At the r²SCAN level, the (011) surface plane of MoCo₂B₄ (molybdenum cobalt boride) [Immm] (B-terminated, with B and Co beneath) shows a work function Φ of 5.18 eV.

At the r²SCAN level, the (100) surface of TaRhP [Pnma] (ending in Ta over Rh) shows a work function Φ of 3.89 eV.

At the r²SCAN level, the (111) surface plane of Sr₆In₂N (strontium indium nitride) [Fm3̄m] (Sr₃In-terminated, with N beneath) shows a work function Φ of 3.11 eV.

At the r2SCAN+SOC level, the (101) surface plane of intermetallic Mg₂Y₃Sc [P4/mmm] (3.5 Å thick film) shows a work function Φ of 3.13 eV.

At the r²SCAN level, the (011) surface plane of Sc₂BiTe (scandium bismuth telluride) [Pbcm] shows a work function Φ of 3.55 eV.

According to r²SCAN, the (100) surface plane of B2 ScMg [Pm3̄m] (Sc-terminated, with Mg beneath) has a work function Φ of 3.12 eV.

Experiment gives Cu3Ge (Pmmn) a work function of 4.47 eV (epitaxial film on sapphire, average value, Kelvin probe force microscopy). At the r²SCAN level, the (100) surface plane of ε1-Cu₃Ge [Pmmn] (Cu₃Ge-terminated, with Cu₃Ge beneath) shows a work function Φ of 4.83 eV.

At the LDA level, the (100) surface plane of intermetallic AgIn [P2₁/m] (6.5 Å thick film) shows a work function Φ of 4.14 eV.